crystal  space group  theory  result
MgBi$_{2}$O$_{6}$  P$\bar{3}$1m, #162  vdW-DF2  volume of the unit cell 125.9 Å³; number of atoms in the cell 9; volume per atom 13.99 Å³
In$_{5}$S$_{6}$  P$\bar{3}$m1, #164  DFT (r2SCAN)  volume of the unit cell (11 atoms) 270.7 Å³
InAlNSb  R3m, #160  SevenNet-l3i5 (machine-learned potential)  volume of the unit cell (hexagonal axes) 267.3 Å³; number of atoms in the cell 12; volume per atom 22.28 Å³
GeGa$_{2}$S$_{4}$  I$\bar{4}$m2, #119  DFT-PBE  volume of the unit cell (Z = 2) 271.6 Å³
Y$_{2}$AlN$_{3}$  C2/m, #12  DFT-PBE  volume of the unit cell (24 atoms) 315.8 Å³; volume per atom 13.16 Å³
BaYZn  P4/mmm  DFT-PBEsol  volume of the unit cell (Z = 2) 187.3 Å³
CoB  Pm-3m  DFT-PBE  volume of the unit cell (Z = 1) 15.23 Å³
BaCaTi2O6  Fm-3m  DFT (LDA)  volume of the unit cell 470.5 Å³; number of atoms in the cell 40
FeNi$_{2}$HgN  P4/mmm, #123  DFT-PBEsol  volume of the unit cell 56.23 Å³; number of formula units Z 1
CeTa4B4  Immm  DFT-PBE  volume of the unit cell 241.6 Å³; number of atoms in the cell 18
Na₂HgSnSSe₃  Cm, No. 8  PET-OMAD-S (machine-learned potential)  volume of the unit cell (16 atoms) 427.4 Å³
Pd$_{2}$TeCl$_{2}$  Ibam, #72  DFT-PBE  volume of the unit cell (Z = 4) 581.8 Å³
Lu$_{3}$Pd$_{5}$  Cmcm, #63  r2SCAN+rVV10  volume of the unit cell 583.7 Å³; number of formula units Z 4; volume per atom 18.24 Å³
AsTeS$_{2}$  P1, #1  DFT (r2SCAN)  volume of the unit cell (Z = 2) 266.2 Å³
cubic SrVO$_{3}$  Pm$\bar{3}$m, #221  rMS-RPBEl  volume of the unit cell (Z = 1) 58.60 Å³
BaSrNi$_{2}$Pb$_{6}$  Amm2, #38  PET-OMat-S (machine-learned potential)  volume of the unit cell 570.5 Å³; number of formula units Z 2
PtZn$_{4}$  Im$\bar{3}$m, #229  DFT (r2SCAN)  volume of the unit cell (Z = 2) 186.9 Å³
SnGe6Si  P3m1  GFN1-xTB (tight binding)  volume of the unit cell (8 atoms) 199.3 Å³; volume per atom 24.91 Å³
LiNb$_{2}$CO$_{2}$  P$\bar{3}$m1, #164  DFT (r2SCAN)  volume of the unit cell (Z = 1) 62.88 Å³
TlSrYCl$_{6}$  P$\bar{3}$1c, #163  r2SCAN+rVV10  volume of the unit cell (18 atoms) 584.1 Å³
TaW2MoP4  C2  DFT (r2SCAN)  volume of the unit cell (16 atoms) 236.1 Å³; volume per atom 14.76 Å³
NiPt6Cu5  P2/m  DFT (r2SCAN)  volume of the unit cell 161.0 Å³; number of formula units Z 1
Sr3BiTe4  I4/mmm  r2SCAN+rVV10  volume of the unit cell 581.0 Å³; number of atoms in the cell 16
ZrMoN$_{2}$  P3m1, #156  DFT (r2SCAN)  volume of the unit cell (Z = 3) 133.8 Å³